DFT results

CrAlCl6 (chromium aluminum chloride) (space group R-3, #148) was studied in r2SCAN (remark: another spin order may be lower), where its net magnetisation per formula unit equals 3.00 μB.

Within HSE06, BeSnAsP (space group Cc, #9) is found to have a net magnetisation per formula unit of 0.00 μB.